Computed values

When orthorhombic ZrIrIn<sub>2</sub> [Cmcm, #63] is calculated with r2SCAN, the N(E<sub>F</sub>) with SOC is 0.24 per eV per atom. When orthorhombic MoCu [Amm2, #38] is calculated with r2SCAN, the mass density is 9.629 g/cc, the ⟨d<sub>NN</sub>⟩ is 2.576 Å, the a-axis lattice constant is 3.926 Å, the length of lattice vector b is 7.622 Å, the lattice parameter c is 7.352 Å and the average Cu-site bond length (12 nearest neighbors) is 2.694 Å.